Computed values

| compound | space group | method | remark | result |
|---|---|---|---|---|
| UFeAl | P-62m | r2SCAN | doubtful | volume of the conventional unit cell (9 atoms) 154.3 Å³; volume per atom 17.14 Å³ |
| MnPd₆In | P4/mmm, tetragonal | r2SCAN | - | volume of the unit cell 123.1 Å³; number of atoms in the cell 8; volume per atom 15.39 Å³ |